Ca<sub>6</sub>Al<sub>2</sub>NF [Fm-3m, no. 225] was studied in r²SCAN, where its colour CIELAB (L*) equals 64, its colour CIELAB (a*) equals -2, its colour CIELAB (b*) equals -14 and its colour CIELAB (C*) equals 14.
Ba<sub>3</sub>CoSb<sub>2</sub>O<sub>9</sub> [P-3m1, no. 164] (evaluated at temperature T = 300 K) was studied in r²SCAN+U, where its cubic forces at classical thermal displacements percent of harmonic equals 16, its four phonon percent of heat carrying phonons scattering equals 8 and its tunnelling percent of conductivity equals 9.
Within r²SCAN, a pair made of N on the B site and N on the B site in h-boron nitride [P6<sub>3</sub>/mmc, no. 194] is found to have a binding energy (positive if they attract) (N_B(+1) + N_B(+1) → N_B–N_B(+2)) of -0.96 eV, a binding energy (positive if they attract) (N_B(0) + N_B(+1) → N_B–N_B(+1)) of 0.15 eV and a binding energy (positive if they attract) (N_B(0) + N_B(0) → N_B–N_B(0)) of 0.13 eV.
Within r²SCAN, MoFeRh<sub>6</sub> [P4/mmm, no. 123] is found to have a states at the Fermi level of 0.65 per eV per atom.
F incorporated on the S sublattice in Ag<sub>2</sub>MgSnS<sub>4</sub> [P-42m, no. 111] (at the chemical potential limit most favorable to the defect) was studied in r²SCAN with HSE06 band edges (remark: further charges may be stable), where its formation energy with Fermi level at valence band top (charge +1) equals 0.81 eV and its formation energy with Fermi level at valence band top (charge -1) equals 2.91 eV.
PbBiHf<sub>4</sub>N<sub>3</sub> [P3m1, no. 156] was studied in r²SCAN, where its energy of formation equals -1.27 eV per atom.
Na<sub>3</sub>CrMo<sub>2</sub>O<sub>6</sub> [C2/m, no. 12] was studied in vdW-DF-C09 (remark: not the ground state), where its largest spin moment on one atom equals 2.387 μB.
HfNbVN<sub>3</sub> [P312, no. 149] was studied in PBEsol, where its lowest optical phonon at the zone centre (negative if imaginary) equals 136.3 cm⁻¹.
V on C's site in 4H-SiC [P63mc] (site 2a at 0 0 0.19) was studied in HSE06, where its zero phonon line (hole capture at charge 0) equals 1.82 eV, its relaxation energy (hole capture at charge 0) equals 0.31 eV, its mean phonon energy (hole capture at charge 0) equals 80 meV, its lower bound on the Huang Rhys factor (hole capture at charge 0) equals 3.8 and its classical barrier to nonradiative capture (hole capture at charge 0) equals 1.85 eV.
Within HSE06, TlMn<sub>2</sub>O<sub>4</sub> [C2/c, no. 15] is found to have a calculated band gap of 0.00 eV.
Within r²SCAN+rVV10 with HSE06 band edges, magnesium hydride (110) with a hafnium diselenide (0001) overlayer is found to have a valence offset (film less substrate) of 1.37 eV and a conduction offset (film less substrate) of -2.51 eV.
Within r²SCAN+rVV10, Ba<sub>2</sub>LaSe<sub>3</sub> [P-3m1, no. 164] is found to have an elastic constant (C11) of 85.9 GPa, an elastic constant (C12) of 26.5 GPa, an elastic constant (C13) of 38.9 GPa, an elastic constant (C33) of 79.3 GPa, an elastic constant (C44) of 42.2 GPa and an elastic constant (C14) of 17.9 GPa.
MgHf<sub>5</sub> [P-62m, no. 189] was studied in r²SCAN, where its mean Bader basin volume (Mg) equals 6.3 Å³ and its mean Bader basin volume (Hf) equals 25.2 Å³.
Within r²SCAN, the (010) surface of HoPt2Si [Pnma] (ending in half a plane of Pt over HoSi) is found to have a work function of 3.95 eV.
InAl<sub>4</sub>As<sub>3</sub>P<sub>2</sub> [Imm2, no. 44] was studied in PBEsol (remark: without LO-TO splitting), where its top optical phonon equals 425 cm⁻¹.
LaY<sub>2</sub>Mg<sub>3</sub> [P4/mmm, no. 123] was studied in r²SCAN, where its bulk modulus equals 38 GPa.
Within r²SCAN with HSE06 band edges, the In self-interstitial in In<sub>3</sub>GaN<sub>4</sub> [Cm, no. 8] (remark: further charges may be stable) is found to have a transition level above valence band (+3/+2) of 0.94 eV, a transition level below conduction band (+3/+2) of 0.06 eV, a transition level above valence band (+2/+1) of 0.98 eV, a transition level below conduction band (+2/+1) of 0.03 eV, a transition level above valence band (+1/0) of 1.00 eV and a transition level below conduction band (+1/0) of 0.01 eV.
Ni<sub>6</sub>Ga<sub>3</sub>Al [P2<sub>1</sub>/m, no. 11] was studied in r²SCAN, where its states at the Fermi level per eV per atom of its element (Ni 3d) equals 0.70, its states at the Fermi level per eV per atom of its element (Ga 4s) equals 0.049, its states at the Fermi level per eV per atom of its element (Ga 4p) equals 0.26 and its states at the Fermi level per eV per atom of its element (Al 3p) equals 0.28.
Within r²SCAN, BaSr<sub>2</sub>O<sub>3</sub> [Immm, no. 71] (remark: without LO-TO splitting) is found to have a top optical phonon of 352 cm⁻¹.
Within HSE12, SrMgSn<sub>3</sub> [I-4m2, no. 119] is found to have a lowest optical phonon at the zone centre (negative if imaginary) of 42.73 cm⁻¹.
Within r²SCAN, PbCdSn<sub>2</sub>Se<sub>4</sub> [C2/m, no. 12] is found to have an energy of formation of -0.52 eV per atom.
Within PBEsol, PtPd<sub>3</sub>Fe<sub>4</sub> [I4/mmm, no. 139] (AFM stacking of FM (110) layers) is found to have a density of 11.61 g/cm³ and a mean distance to the nearest neighbour of 2.631 Å.
Within HSE06, Li<sub>2</sub>NdDyO<sub>2</sub>Se<sub>2</sub> [P4mm, no. 99] (remark: 4f levels left out) is found to have a calculated band gap of 3.50 eV.
Ga4Al3NP6 [R3m] was studied in PBEsol, where its lowest optical phonon at the zone centre (negative if imaginary) equals 44.10 cm⁻¹.
V<sub>4</sub>Cr<sub>3</sub>Rh [P4/mmm, no. 123] was studied in r²SCAN, where its field gradient Vzz (V) equals 0.53 ×10²¹ V/m², its field gradient's asymmetry (V) equals 0.67, its quadrupole coupling size (V) equals 0.667 MHz, its highest NQR line (V) equals 0.136 MHz, its field gradient Vzz (Rh) equals 2.77 ×10²¹ V/m² and its field gradient's asymmetry (Rh) equals 0.00.
GeNb<sub>3</sub>S<sub>6</sub> [P6<sub>3</sub>22, no. 182] was studied in r²SCAN, where its shear modulus equals 49.9 GPa, its Young's modulus equals 120 GPa, its Poisson ratio equals 0.20, its density equals 4.55 g/cm³, its hydrostatic bulk modulus equals 64.1 GPa and its universal anisotropy index equals 0.63. As measured, GeNb3S6 (2H-NbS2 superstructure, hexagonal) has a density of 4.64 g/cm³ (calculated from lattice parameters, X-ray).
Within r²SCAN+rVV10, lutetium oxide (110) on a gallium arsenide (110) substrate is found to have a work of separation of 0.701 J/m², a shortest distance across of 1.88 Å and an interface dipole of -1.20 eV.
LaGeSi [Immm, no. 71] was studied in r²SCAN, where its energy of formation equals -0.69 eV per atom.
Within r²SCAN+rVV10, LaScSe<sub>3</sub> [Pnma, no. 62] is found to have a field gradient Vzz (La) of -3.57 ×10²¹ V/m², a field gradient's asymmetry (La) of 0.69, a quadrupole coupling size (La) of 17.8 MHz, a highest NQR line (La) of 3.62 MHz, a field gradient Vzz (Sc) of -1.76 ×10²¹ V/m² and a field gradient's asymmetry (Sc) of 0.74.
Within r²SCAN+U+rVV10, CrH<sub>2</sub>F<sub>2</sub> [C2/m, no. 12] is found to have an electron density of states mass of 17 m_e, an effective density of conduction states at 300 K of 1.8e+21 per cm³, a distance to the next conduction band of its spin of 0.00 eV, a hole mass of 37 m_e, a hole density of states mass of 27 m_e and an effective density of valence states at 300 K of 3.6e+21 per cm³.
Within r²SCAN, Li2(OH)I [Pnma] is found to have an electrons per atom (filled shells, O 2p) of 5.3, a band centre from the valence band top (filled shells, O 2p) of -2.60 eV, an electrons per atom (filled shells, H 1s) of 0.3, a band centre from the valence band top (filled shells, H 1s) of -5.15 eV, an electrons per atom (filled shells, I 5p) of 5.7 and a band centre from the valence band top (filled shells, I 5p) of -0.65 eV.
ScHf2Rh [Immm] was studied in r²SCAN, where its interband ε2 (3 eV) equals 12 and its interband ε2 (5 eV) equals 11.